DFT results

[r2SCAN+rVV10] Y2Ni2Si2I [I4/mmm]: cell volume V = 294.8 Å³, number of atoms in the cell = 14
[PET-OMAD-S (machine-learned potential)] hexagonal MoP: unit cell volume = 28.15 Å³, number of formula units Z = 1
[MACE-MPA-0 (machine-learned potential)] TaNiSi2 [Pmn21]: conventional cell volume (8 atoms) = 104.4 Å³
[DFT (LDA)] ZnGeN2 [P21/c]: volume of the unit cell = 184.8 Å³, number of atoms in the cell = 16
[SevenNet-l3i5 (machine-learned potential)] SnSi2O6 [C2]: volume of the conventional unit cell (18 atoms) = 265.9 Å³, volume per atom = 14.77 Å³
[PET-MAD-S 1.6+D3(BJ) (machine-learned potential)] Rb2CsScF6 [I4/m]: unit-cell volume = 400.2 Å³, number of formula units Z = 2
[DFT (r2SCAN)] BaRhIn2 [Cmcm]: unit cell volume = 418.1 Å³, number of atoms in the cell = 16
[r2SCAN+D3(BJ)] VOF3 [P21/c]: cell volume (20 atoms) = 260.1 Å³
[hybrid DFT (HSE06)] Hf2MoIn [P4/mmm]: cell volume V (4 atoms) = 80.22 Å³
[DFT (r2SCAN)] Ga7P6As [R3m]: unit cell volume (hexagonal axes) = 864.9 Å³, number of atoms in the cell = 42, volume per atom = 20.59 Å³
[PET-MAD-S 1.6 (machine-learned potential)] Sc4Bi4Te3Se [I4mm]: volume of the conventional unit cell = 644.2 Å³, number of atoms in the cell = 24
[DFT (PBE)] YInN2 [I4/mmm]: volume of the unit cell = 447.6 Å³, number of atoms in the cell = 32
[r2SCAN+rVV10] B2P3 [Cm]: unit cell volume (Z = 8) = 531.6 Å³
[MACE-MPA-0 (machine-learned potential)] SrInAgSe3 [Cmcm]: cell volume V (Z = 4) = 609.2 Å³
[DFT (r2SCAN)] ScAsO4 [I41md]: unit cell volume (24 atoms) = 255.1 Å³
[vdW-DF2] VRe8 [I4/mmm]: cell volume (Z = 2) = 282.8 Å³
[r2SCAN+rVV10] In2Te3 [R3m]: unit cell volume (hexagonal axes, Z = 3) = 511.4 Å³
[rMS-RPBEl] Ba2TaS2Se2 [I4/mmm]: conventional cell volume (Z = 2) = 388.8 Å³
[DFT (r2SCAN)] Hf2GaN [R3m]: unit-cell volume (hexagonal axes, Z = 3) = 184.1 Å³
[PET-OMAD-S (machine-learned potential)] Pb2TiSnO6 [P4/mmm]: conventional cell volume (10 atoms) = 127.9 Å³
[DFT (PBE)] antifluorite Cu2Se [Fm-3m]: unit cell volume (12 atoms) = 200.2 Å³
[hybrid DFT (HSE06)] Na2AgInF6 [R3]: cell volume V (hexagonal axes, 30 atoms) = 439.2 Å³
[vdW-DF3-opt1] C2H3P [Cmc21]: cell volume = 294.9 Å³, number of formula units Z = 4
[r2SCAN+rVV10] La8Ir3PTe3 [R-3m]: unit cell volume (hexagonal axes) = 1428 Å³, number of formula units Z = 3
[PET-MAD-S 1.6 (machine-learned potential)] OsGaO4 [P21/c]: conventional cell volume (Z = 2) = 124.9 Å³
[DFT (r2SCAN)] ordered Sn0.125Ge0.75Si0.125 [R3m]: cell volume (hexagonal axes, 24 atoms) = 575.3 Å³
[DFT (LDA)] rocksalt SnP: cell volume V = 164.6 Å³, number of atoms in the cell = 8, volume per atom = 20.57 Å³
[r2SCAN+rVV10] Pr4UN5 [I4/m]: volume of the unit cell = 333.8 Å³, number of atoms in the cell = 20
[SevenNet-l3i5 (machine-learned potential)] MgK2SnS4 [P-42m]: unit cell volume (8 atoms) = 250.4 Å³, volume per atom = 31.30 Å³
[MACE-MPA-0 (machine-learned potential)] Zr2TiMoSi8 [P2]: unit cell volume = 180.4 Å³, number of atoms in the cell = 12
[r2SCAN+D3(BJ)] C12H16CdN2Se8 [C2/m]: unit cell volume (Z = 2) = 1167 Å³
[DFT (PBEsol)] ScTiFe2C [P4/mmm] (remark: doubtful): volume of the conventional unit cell = 60.27 Å³, number of atoms in the cell = 5, volume per atom = 12.05 Å³